Computed values

Crystal & Space group & Functional & Remark & Result & observed \\
\hline
LaInCl$_{4}$ & Pnma, #62 & r2SCAN+rVV10 & - & hull distance 3 meV/atom; E$_{coh}$ per atom 4.27 eV atom⁻¹; density 4.12 g/cm^3 & - \\
Li$_{2}$MnV(PO$_{4}$)$_{2}$ & P2$_{1}$/m, #11 & r2SCAN+U & - & hull distance 7 meV/atom; density 3.46 g/cm^3 & - \\
Nd$_{3}$Si$_{2}$O$_{8}$Cl & C2/c, #15 & DFT (r2SCAN) & 4f levels left out & hull distance 0.0 meV/atom; density 5.49 g/cm^3 & - \\
Pa2N2S & P-3m1 & DFT (r2SCAN) & - & hull distance 0.0 meV/atom; E$_{coh}$ per atom 7.16 eV atom⁻¹; density 10.1 g/cm^3; E$_{form}$ (SOC) -2.122 eV atom⁻¹ & - \\
C$_{14}$H$_{13}$N$_{3}$ & P$\bar{1}$, #2 & r2SCAN+rVV10 & - & hull distance 175 meV/atom; E$_{coh}$ per atom 5.10 eV atom⁻¹; density 1.33 g/cm^3 & - \\
LiCrGe$_{2}$O$_{6}$ & P2$_{1}$/c, #14 & r2SCAN+U & - & hull distance 29 meV/atom; density 4.59 g/cm^3 & - \\
LiCu$_{5}$Br$_{6}$ & P3m1, #156 & r2SCAN+rVV10 & - & hull distance 57 meV/atom; E$_{coh}$ per atom 3.13 eV atom⁻¹; density 5.06 g/cm^3 & - \\
AuCrO2 & R-3m & r2SCAN+U & - & hull distance 0.0 meV/atom; density 9.67 g/cm^3; E$_{form}$ (SOC) -1.573 eV atom⁻¹ & - \\
CaEuNBr & R3m & DFT (r2SCAN) & - & hull distance 9 meV/atom; E$_{coh}$ per atom 4.21 eV atom⁻¹; density 5.53 g/cm^3 & - \\
PbHgPuBr6 & P312 & r2SCAN+rVV10 & - & hull distance 144 meV/atom; E$_{coh}$ per atom 3.00 eV atom⁻¹; density 5.92 g/cm^3; E$_{form}$ (SOC) -1.129 eV atom⁻¹ & - \\
CsRbTiO$_{3}$ & C2/c, #15 & DFT (r2SCAN) & - & hull distance 43 meV/atom; E$_{coh}$ per atom 5.02 eV atom⁻¹; density 4.50 g/cm^3 & - \\
NaTe3 & P-3c1 & r2SCAN+rVV10 & - & hull distance 6 meV/atom; E$_{coh}$ per atom 2.63 eV atom⁻¹; density 5.27 g/cm^3; E$_{form}$ (SOC) -0.462 eV atom⁻¹ & formation enthalpy = -50.3 kcal/mol, or -0.545 eV/atom (298 K) \\
LiBeSb & P6$_{3}$mc, #186 & DFT (r2SCAN) & - & hull distance 15 meV/atom; E$_{coh}$ per atom 2.97 eV atom⁻¹; density 4.50 g/cm^3; E$_{form}$ (SOC) -0.327 eV atom⁻¹ & - \\
ZnGeSe$_{2}$ & P3m1, #156 & r2SCAN+rVV10 & - & hull distance 82 meV/atom; E$_{coh}$ per atom 3.24 eV atom⁻¹; density 5.31 g/cm^3 & - \\
RbNb$_{3}$O$_{6}$(TeO$_{3}$)$_{2}$ & Pbcm, #57 & DFT (r2SCAN) & - & hull distance 0.0 meV/atom; E$_{coh}$ per atom 5.54 eV atom⁻¹; density 5.08 g/cm^3; E$_{form}$ (SOC) -2.277 eV atom⁻¹ & - \\
CsNaSi$_{2}$O$_{5}$ & Pna2$_{1}$, #33 & DFT (r2SCAN) & - & hull distance 0.0 meV/atom; E$_{coh}$ per atom 5.55 eV atom⁻¹; density 3.43 g/cm^3 & - \\
scandium oxybromide (ScOBr) & Pmmn, #59 & r2SCAN+rVV10 & - & hull distance 0.0 meV/atom; E$_{coh}$ per atom 5.93 eV atom⁻¹; density 3.87 g/cm^3 & - \\
conichalcite calcium copper arsenate hydroxide & - & r2SCAN+U & - & hull distance 0.0 meV/atom; density 4.34 g/cm^3 & density = 4.33 g/cm³ (conichalcite, single crystal, natural crystal, minor V for As) \\
KGdTe$_{4}$ & P4/nbm, #125 & r2SCAN+rVV10 & - & hull distance 0.0 meV/atom; E$_{coh}$ per atom 3.64 eV atom⁻¹; density 5.79 g/cm^3; E$_{form}$ (SOC) -1.093 eV atom⁻¹ & - \\
CsRbK$_{2}$I$_{4}$ & P2/m, #10 & r2SCAN+rVV10 & - & hull distance 17 meV/atom; E$_{coh}$ per atom 2.87 eV atom⁻¹; density 3.50 g/cm^3; E$_{form}$ (SOC) -1.694 eV atom⁻¹ & - \\
CoLa$_3$S$_7$Si & P6$_3$, #173 & DFT (r2SCAN) & - & hull distance 9 meV/atom; E$_{coh}$ per atom 5.34 eV atom⁻¹; density 4.54 g/cm^3 & - \\
RbCaLaCl$_{6}$ & P$\bar{3}$1c, #163 & r2SCAN+rVV10 & - & hull distance 74 meV/atom; E$_{coh}$ per atom 4.35 eV atom⁻¹; density 2.60 g/cm^3 & - \\
Cu$_{2}$O(SeO$_{4}$) & C2/m, #12 & r2SCAN+U & - & hull distance 11 meV/atom; density 4.69 g/cm^3 & - \\
Hg$_{2}$BrCl & I4mm, #107 & r2SCAN+rVV10 & - & hull distance 3 meV/atom; E$_{coh}$ per atom 1.68 eV atom⁻¹; density 7.55 g/cm^3; E$_{form}$ (SOC) -0.603 eV atom⁻¹ & - \\